Computed values

crystal, space group, method, calculated energy difference ΔE (absorption onset minus band gap) [eV], direct absorption onset at α = 10 μm⁻¹ [eV], α at 589 nm (direct transitions only) [per μm], "ideal solar cell efficiency η (thickness L = 0.5 μm, direct absorption) [%]"
C14H10ClN3O4, "P-1, no. 2", r2SCAN+rVV10 shifted to the HSE06 gap, 0.02, 3.84, 0.00, 12.5
NiO2Rb3, "P4_12_12, no. 92", r2SCAN shifted to the HSE06 gap, 1.01, 4.26, 0.00, 1.9
SrMnPF, P4/nmm, r2SCAN shifted to the HSE06 gap, 0.08, 2.55, 7.4, 21.8
Ba2ZrS4, I4/mmm, r2SCAN+rVV10 shifted to the HSE06 gap, 0.31, 2.66, 0.93, 19.0
C6H16Br4CuN2, "P-1, no. 2", r2SCAN+rVV10 shifted to the HSE06 gap, 0.00, 3.10, 0.00, 15.7
CrVO4, Pmn21, r2SCAN+U shifted to the HSE06 gap, 0.27, 2.22, 1.9, 18.7
BrPSe, "P2_1/c, no. 14", r2SCAN+rVV10 shifted to the HSE06 gap, 0.20, 3.34, 0.00, 7.5
MgCd2As2, P-3m1, r2SCAN shifted to the HSE06 gap, 0.21, 1.68, 23, 11.8